DFT results

formula	symmetry	method	electronic specific-heat coefficient γ [mJ/(mol K²)]
tetragonal Ga3 Mn1	P4_2/mnm	PBEsol+DMFT	16.032